| Formula | Space group | Method | Result |
|---|---|---|---|
| CeIr2Ge2 | P4/nmm | SevenNet-l3i5 (machine-learned potential) | volume of the unit cell (Z = 2) 184.6 Å³ |
| Nb$_{4}$SeS$_{3}$ | P$\bar{6}$m2 | DFT (PBEsol) | volume of the unit cell 125.9 Å³; number of formula units Z 1 |